## MnSn2 in I4/mcm
PET-OMat-S (machine-learned potential) results
cell volume V (12 atoms): 232.2 Å³
volume per atom: 19.35 Å³

## InCr(BO3)2 in R-3
r2SCAN+U results
volume of the unit cell (hexagonal axes, 30 atoms): 286.5 Å³
volume per atom: 9.550 Å³

## InAl2P2As in Imm2
PBEsol results
cell volume V: 272.7 Å³
number of atoms in the cell: 12
volume per atom: 22.73 Å³

## Cs2InGaH4 in P21/m
r2SCAN results
volume of the conventional unit cell: 392.3 Å³
number of formula units Z: 2